According to r2SCAN+rVV10, stannite Cu2HgSiTe4 in I-42m has an average vibrational frequency of the copper atoms of 128 cm⁻¹, an average vibrational frequency of the mercury atoms of 61 cm⁻¹, an average vibrational frequency of the silicon atoms of 309 cm⁻¹ and an average vibrational frequency of the tellurium atoms of 117 cm⁻¹.

At the DFT (r2SCAN) level, NiSbSe in P213 shows an average vibrational frequency of the nickel atoms of 181 cm⁻¹, an average vibrational frequency of the antimony atoms of 127 cm⁻¹ and an average vibrational frequency of the selenium atoms of 152 cm⁻¹.

At the DFT (r2SCAN) level, MgCr5S8 in I-4m2 shows an average phonon wavenumber of 250 cm⁻¹, a Debye temperature from the mean phonon frequency of 480 K, a largest phonon band gap of 0 cm⁻¹, a ZPVE of 46.5 meV per atom and a heat capacity per unit mass at constant volume and 298 K of 0.566 J/g·K.

According to r2SCAN+rVV10, C2H10As2N2O4 in C2/c has an average vibrational frequency of the carbon atoms of 821 cm⁻¹, an average vibrational frequency of the hydrogen atoms of 1723 cm⁻¹, an average vibrational frequency of the arsenic atoms of 226 cm⁻¹, an average vibrational frequency of the oxygen atoms of 404 cm⁻¹ and an average vibrational frequency of the nitrogen atoms of 716 cm⁻¹.

According to r2SCAN+rVV10, O1 Se3 Te1 in P1 has an average vibrational frequency of the tellurium atoms of 138 cm⁻¹, an average vibrational frequency of the selenium atoms of 132 cm⁻¹ and an average vibrational frequency of the oxygen atoms of 384 cm⁻¹.

At the DFT (r2SCAN) level, Ba2 O3 Zn1 in C2/c shows an average vibrational frequency of the barium atoms of 102 cm⁻¹, an average vibrational frequency of the zinc atoms of 191 cm⁻¹ and an average vibrational frequency of the oxygen atoms of 317 cm⁻¹.

At the DFT (r2SCAN) level, MgB7 in Imma shows an average vibrational frequency of the magnesium atoms of 263 cm⁻¹ and an average vibrational frequency of the boron atoms of 697 cm⁻¹.

According to DFT (r2SCAN), N6 Sc5 Y1 in C2/m has an average vibrational frequency of the yttrium atoms of 217 cm⁻¹, an average vibrational frequency of the scandium atoms of 271 cm⁻¹ and an average vibrational frequency of the nitrogen atoms of 459 cm⁻¹.